C30H24N4 in P-1 / r²SCAN+rVV10 / m*_DOS (electrons) 7.0 m_e / effective DOS N_c (T = 300 K) 4.7e+20 cm^-3 / energy of the next conduction band above the lowest one 1.92 eV / hole effective mass 29 m_e / m_dh* 12 m_e / effective valence band density of states (300 K) 9.9e+20 cm^-3
Na2CaGe in Pmmn / r²SCAN / m*_DOS (electrons) 0.20 m_e / effective DOS N_c (T = 300 K) 2.3e+18 cm^-3 / energy of the next conduction band above the lowest one 0.33 eV / hole effective mass 0.79 m_e / m_dh* 1.3 m_e / effective valence band density of states (300 K) 3.9e+19 cm^-3
Cs2NaNdF6 in Fm-3m / r²SCAN / m*_DOS (electrons) 0.46 m_e / effective DOS N_c (T = 300 K) 7.9e+18 cm^-3 / energy of the next conduction band above the lowest one 0.58 eV / hole effective mass 19 m_e / m_dh* 45 m_e / effective valence band density of states (300 K) 7.5e+21 cm^-3
SrGaSnH in P3m1 / r²SCAN / m*_DOS (electrons) 1.9 m_e / effective DOS N_c (T = 300 K) 6.5e+19 cm^-3 / energy of the next conduction band above the lowest one 0.67 eV / hole effective mass 0.18 m_e / m_dh* 0.37 m_e / effective valence band density of states (300 K) 5.6e+18 cm^-3
frohbergite (FeTe2) / r²SCAN / m*_DOS (electrons) 2.6 m_e / effective DOS N_c (T = 300 K) 1e+20 cm^-3 / energy of the next conduction band above the lowest one 0.00 eV / hole effective mass 0.48 m_e / m_dh* 0.76 m_e / effective valence band density of states (300 K) 1.7e+19 cm^-3
SeIBr in Cm / r²SCAN+rVV10 / m*_DOS (electrons) 1.2 m_e / effective DOS N_c (T = 300 K) 3.5e+19 cm^-3 / energy of the next conduction band above the lowest one 1.19 eV / hole effective mass 1.1 m_e / m_dh* 1.9 m_e / effective valence band density of states (300 K) 6.4e+19 cm^-3
BaAlBO4 in Cm / r²SCAN / m*_DOS (electrons) 0.52 m_e / effective DOS N_c (T = 300 K) 9.3e+18 cm^-3 / energy of the next conduction band above the lowest one 2.68 eV / hole effective mass 2.1 m_e / m_dh* 5.2 m_e / effective valence band density of states (300 K) 3e+20 cm^-3
C11H11ClN2O3 in P-1 / r²SCAN+rVV10 / m*_DOS (electrons) 6.5 m_e / effective DOS N_c (T = 300 K) 4.2e+20 cm^-3 / energy of the next conduction band above the lowest one 0.17 eV / hole effective mass 17 m_e / m_dh* 18 m_e / effective valence band density of states (300 K) 1.9e+21 cm^-3
Rb3TiBr6 in P21/c / r²SCAN+U+rVV10 / m*_DOS (electrons) 8.4 m_e / effective DOS N_c (T = 300 K) 6.1e+20 cm^-3 / gap to the next-higher conduction band in the same spin channel 0.00 eV / exchange splitting between the conduction band minima of the two spin channels 0.68 eV / hole effective mass 27 m_e / m_dh* 11 m_e
MgMnSc4S8 in R3m / r²SCAN / m*_DOS (electrons) 1.6 m_e / effective DOS N_c (T = 300 K) 4.9e+19 cm^-3 / gap to the next-higher conduction band in the same spin channel 0.00 eV / hole effective mass 14 m_e / m_dh* 12 m_e / effective valence band density of states (300 K) 1.1e+21 cm^-3
K2AsHF6 in P1 / r²SCAN / m*_DOS (electrons) 5.7 m_e / effective DOS N_c (T = 300 K) 3.4e+20 cm^-3 / energy of the next conduction band above the lowest one 1.32 eV / hole effective mass 7.0 m_e / m_dh* 8.4 m_e / effective valence band density of states (300 K) 6.1e+20 cm^-3
SnGe6Se8 in R-3 / r²SCAN+rVV10 / m*_DOS (electrons) 1.4 m_e / effective DOS N_c (T = 300 K) 4.2e+19 cm^-3 / energy of the next conduction band above the lowest one 1.24 eV / hole effective mass 1.5 m_e / m_dh* 5.0 m_e / effective valence band density of states (300 K) 2.8e+20 cm^-3
BaGa4Te7 in Pmn21 / r²SCAN+rVV10 / m*_DOS (electrons) 1.1 m_e / effective DOS N_c (T = 300 K) 2.8e+19 cm^-3 / energy of the next conduction band above the lowest one 0.30 eV / hole effective mass 0.76 m_e / m_dh* 1.7 m_e / effective valence band density of states (300 K) 5.6e+19 cm^-3
Li2HgSnSe4 in I-42m / r²SCAN+rVV10 / m*_DOS (electrons) 0.17 m_e / effective DOS N_c (T = 300 K) 1.7e+18 cm^-3 / energy of the next conduction band above the lowest one 1.97 eV / hole effective mass 0.84 m_e / m_dh* 2.0 m_e / effective valence band density of states (300 K) 6.9e+19 cm^-3
CoRe2O8·4H2O in P-1 / r²SCAN+U+rVV10 / m*_DOS (electrons) 7.1 m_e / effective DOS N_c (T = 300 K) 4.8e+20 cm^-3 / gap to the next-higher conduction band in the same spin channel 0.03 eV / exchange splitting between the conduction band minima of the two spin channels 0.03 eV / m_dh* 17 m_e / effective valence band density of states (300 K) 1.7e+21 cm^-3
Cs2NaNbBr6 in Fm-3m / r²SCAN+rVV10 / m*_DOS (electrons) 5.8 m_e / effective DOS N_c (T = 300 K) 3.5e+20 cm^-3 / gap to the next-higher conduction band in the same spin channel 0.77 eV / hole effective mass 6.0 m_e / m_dh* 5.3 m_e / effective valence band density of states (300 K) 3.1e+20 cm^-3
CuAlBr3Cl in P1 / r²SCAN+rVV10 / m*_DOS (electrons) 0.36 m_e / effective DOS N_c (T = 300 K) 5.5e+18 cm^-3 / energy of the next conduction band above the lowest one 1.18 eV / hole effective mass 13 m_e / m_dh* 14 m_e / effective valence band density of states (300 K) 1.3e+21 cm^-3
Ba2CoRuO6 in C2/m / r²SCAN+U / m*_DOS (electrons) 15 m_e / effective DOS N_c (T = 300 K) 1.4e+21 cm^-3 / gap to the next-higher conduction band in the same spin channel 0.02 eV / hole effective mass 6.1 m_e / m_dh* 6.1 m_e / effective valence band density of states (300 K) 3.8e+20 cm^-3
Ca2GaIrO6 in C2/m / r²SCAN / m*_DOS (electrons) 6.5 m_e / effective DOS N_c (T = 300 K) 4.2e+20 cm^-3 / gap to the next-higher conduction band in the same spin channel 0.02 eV / hole effective mass 3.7 m_e / m_dh* 5.8 m_e / effective valence band density of states (300 K) 3.5e+20 cm^-3
C17H14BrFO2S in P-1 / r²SCAN+rVV10 / m*_DOS (electrons) 5.1 m_e / effective DOS N_c (T = 300 K) 2.9e+20 cm^-3 / energy of the next conduction band above the lowest one 0.01 eV / hole effective mass 4.9 m_e / m_dh* 4.5 m_e / effective valence band density of states (300 K) 2.4e+20 cm^-3
C12H12MnN10O2 in P21/c / r²SCAN+rVV10 / m*_DOS (electrons) 3.6 m_e / effective DOS N_c (T = 300 K) 1.7e+20 cm^-3 / gap to the next-higher conduction band in the same spin channel 0.01 eV / m_dh* 19 m_e / effective valence band density of states (300 K) 2.1e+21 cm^-3 / energy offset ΔE to the next same-spin valence band 0.23 eV
Rb2LiMoF6 in Fm-3m / r²SCAN+U / m*_DOS (electrons) 18 m_e / effective DOS N_c (T = 300 K) 1.9e+21 cm^-3 / gap to the next-higher conduction band in the same spin channel 0.00 eV / hole effective mass 8.6 m_e / m_dh* 8.7 m_e / effective valence band density of states (300 K) 6.4e+20 cm^-3
CsRb2OsO4 in I-4m2 / r²SCAN / m*_DOS (electrons) 6.1 m_e / effective DOS N_c (T = 300 K) 3.7e+20 cm^-3 / gap to the next-higher conduction band in the same spin channel 0.21 eV / hole effective mass 28 m_e / m_dh* 19 m_e / effective valence band density of states (300 K) 2.2e+21 cm^-3
C9H7FO4 in P-1 / r²SCAN+rVV10 / m*_DOS (electrons) 6.2 m_e / effective DOS N_c (T = 300 K) 3.9e+20 cm^-3 / energy of the next conduction band above the lowest one 0.17 eV / hole effective mass 10 m_e / m_dh* 11 m_e / effective valence band density of states (300 K) 9.5e+20 cm^-3